Calculated properties

| Formula | Space group | measured | Theory | Remark | Formation energy [eV per atom] |
|---|---|---|---|---|---|
| BeAu2I3Br | Cm | - | SevenNet-l3i5 (machine-learned potential) | - | -0.4 |
| Sr2AgAs | R-3m | - | r2SCAN meta-GGA | - | -0.8 |
| C12H8CdN8 | C2/c | - | r2SCAN+rVV10 | - | 0.1 |
| B2NP | Pmc2_1 | - | PET-OMAD-S (machine-learned potential) | - | -0.5 |
| CrHfF6 | R-3 | - | r2SCAN meta-GGA | doubtful: it includes the strain energy of another functional's geometry | -3.5 |
| intermetallic Ca6MgGa2 | Immm | - | r2SCAN meta-GGA | - | -0.3 |
| barium silver copper bromide (BaAgCuBr5) | C2/c | - | r2SCAN+U+rVV10 | - | -1.2 |
| rubidium neptunium zirconium oxide (Rb2Np3ZrO12) | R-3m | - | r2SCAN+U | - | -2.9 |
| YV6Sn4Ge2 | P6/mmm | - | r2SCAN meta-GGA | - | -0.4 |
| Ti5Ga | Cmmm | - | RPA@PBEsol | doubtful: it includes the strain energy of another functional's geometry | -0.2 |
| intermetallic NbAgAu4 | P4/mmm | - | r2SCAN meta-GGA | - | -0.1 |
| NaCl-type TmN | - | formation enthalpy = -334 kJ/mol (rock salt) | r2SCAN meta-GGA | - | -2.1 |
| vanadium lead iodide (VPb2I6) | C2/m | - | r2SCAN meta-GGA | doubtful: it includes the strain energy of another functional's geometry | -0.9 |
| copper gallium telluride (CuGaTe2) | R-3m | CuGaTe2 (I-42d): formation enthalpy = -168.2 kJ/mol, or -0.4358 eV/atom | HSE06 hybrid DFT | - | -0.1 |
| copper gallium telluride (Cu2GaTe3) | Cc | - | r2SCAN+rVV10 | - | -0.2 |
| Sc3PBi2 | P-3m1 | - | vdW-DF | doubtful: it includes the strain energy of another functional's geometry | -0.9 |